Calculations on Pnma MgB4(101) on P42/mnm TiO2(100) with r2SCAN+rVV10 with HSE06 band edges yield a valence-band offset (film minus the substrate) of 3.03 eV and a conduction-band offset (film minus the substrate) of 0.332 eV.

With r2SCAN, we obtain for Ag6Au3Sn [P21/m, no. 11] a N(E_F) with SOC of 0.28 per eV per atom.

Calculations on Mg2MnAl3S8 [R-3m, no. 166] (at T = 600 K) with r2SCAN yield a frequency at 50% cumulative lattice thermal conductivity of 65 cm^-1 and a frequency at 90% cumulative lattice thermal conductivity of 206 cm^-1.

With r2SCAN, we obtain for a dilute Sr solute in NiPdSi2 [P21/m] (remark: it replaces Si) a dissolution energy at saturation of 3.52 eV and a volume change of the host lattice of 17.2 Å³ per solute atom.

With r2SCAN, we obtain for Mo2Co3Ga [P63/mmc] a plasma energy of 3.31 eV, an rms electron group velocity at E_F of 2.60 ×10⁵ m/s, a ρ_0λ product of 12.6 ×10⁻¹⁶ Ω m², a min. plasma freq. of 3.00 eV, a maximum plasma frequency of 3.87 eV and a resistivity–mean free path product along the best axis of 9.20 ×10⁻¹⁶ Ω m².

Calculations on Ni3As2 [Ibam, no. 72] with r2SCAN yield a lowest principal value of ρ_e-ph at room temperature from r2SCAN with any correction for spin-orbit interaction of 18.91 μΩ·cm.

Calculations on ScAgSe2(10-10) surface [P-3m1, no. 164] (t_film = 10.0 Å) with LAK yield a computed E_g^dir of 1.273 eV.

Calculations on Np2I8Br [P1, no. 1] with r2SCAN+rVV10 yield a computed smallest valence-to-conduction band separation at the same k-point of 0.51 eV and a computed fundamental gap including spin–orbit effects of 0.23 eV.

With r2SCAN+rVV10 shifted to the HSE06 gap, we obtain for BaSrZnAs2 [Cmc21] a computed onset–gap separation (E_onset − E_gap) of 0.20 eV, a photon energy at which the direct absorption coefficient reaches 10 μm⁻¹ of 2.29 eV, a coefficient of direct absorption for 589 nm light of 7.6 per μm and a η_max of an ideal 0.5 μm thick solar cell (direct transitions only) of 27.5 %.

With r2SCAN+U, we obtain for Cs2NaMoF6 [Fm-3m, no. 225] an E_above_hull of 0.0 meV/atom and a crystallographic density D_x of 4.78 g/cc.

With r2SCAN shifted to the HSE06 gap, we obtain for Ba2InO3Br [P4/nmm, no. 129] a zero-frequency electronic refractive index of 1.95, an electronic part of the relative permittivity (ε_el) of 3.81, a 589 nm refractive index of 2.00, a birefringence in the long-wavelength limit of 0.007, a Δn(589 nm) of 0.008 and an Abbe value of 28.

Calculations on Gd2YNi3Al3 [Amm2, no. 38] with r2SCAN yield a mean atoms-in-molecules (AIM) basin volume for Gd of 17.8 Å^3, a mean atoms-in-molecules (AIM) basin volume for Y of 15.5 Å^3, a mean atoms-in-molecules (AIM) basin volume for Ni of 23.0 Å^3 and a mean atoms-in-molecules (AIM) basin volume for Al of 14.5 Å^3.

With r2SCAN+rVV10, we obtain for NbTe4 [P4/mcc, no. 124] a crystallographic density D_x of 6.80 g/cc, an energy above the convex hull of competing phases of 18 meV/atom, an atomisation energy per atom of 3.72 eV/atom and a Fermi-level density of states of 0.29 per eV per atom.

With r2SCAN, we obtain for MgCdS2 [Cm, no. 8] (remark: signs depend on the cell's orientation) an electro-optical coefficient r11 of 2.00 pm/V, an electro-optical coefficient r42 of -1.64 pm/V, an electro-optical coefficient r23 of -1.59 pm/V, an electro-optical coefficient r31 of -0.93 pm/V, an electro-optical coefficient r53 of -0.93 pm/V and an electro-optical coefficient r62 of -0.85 pm/V.

Calculations on Ru2PdGa4 [I4/mmm, no. 139] with r2SCAN yield a CIE L* of 71, an a* value of 4, a b* of 4 and a CIELAB chroma C* of 6.

With vdW-DF2, we obtain for the (001) surface of W2Mo [Cmcm] (11.1 Å film) a work function of 4.9 eV.

Calculations on Zr2Pt2In [P4/mbm, no. 127] with r2SCAN yield a number of electrons in occupied 5p states per In atom of 2.4 and a DOS-weighted average of E − E_F over occupied In 5p states of -3.01 eV.

Calculations on Ag2HfAs2O6 [C2/m, no. 12] with r2SCAN yield an As-site V_zz of -17.6 ×10²¹ V/m², an As quadrupolar asymmetry parameter η_Q of 0.16, a modulus of the arsenic nuclear quadrupole coupling e²Qq/h of 133 MHz and an As NQR frequency ν_NQR (highest line) of 66.6 MHz.

Calculations on Y2AuSe [R-3m, no. 166] with r2SCAN yield a mean atomic volume of 25 A^3/atom.

Calculations on NaTiSi2O6 [P-1, no. 2] with HSE06 yield a magnitude of the largest Ti magnetic moment within atomic spheres of 0.69 μB.

Calculations on SrSbAs [P21/m, no. 11] with r2SCAN+rVV10 yield a g(E_F) of 0.27 per eV per atom.

With PBEsol, we obtain for Ga2Te5 [I4/m] (+3.38% shear strain between [001] and [100]) (remark: doubtful) a harmonic mean of the directional hole effective masses of 0.292 m_0.

With r2SCAN+rVV10, we obtain for Rb2SiS3 [C2/m] (at 300 K) a third-order force as a percentage of the second-order force for classical thermal displacements of 19, a percentage of the inverse lifetime of heat-carrying phonons due to four-phonon collisions of 23 and a tunnelling contribution as a percentage of thermal conductivity of 18.

With r2SCAN+rVV10, we obtain for K2CuTaSe4 [Fddd, no. 70] a vibrational Helmholtz energy A_vib at 50 K of 23 meV/atom, a vibrational Helmholtz energy A_vib at 100 K of 16 meV/atom, a vibrational Helmholtz energy A_vib at 200 K of -11 meV/atom, a vibrational Helmholtz energy A_vib at 298 K of -49 meV/atom, a vibrational Helmholtz energy A_vib at 600 K of -211 meV/atom and a vibrational Helmholtz energy A_vib at 1000 K of -484 meV/atom.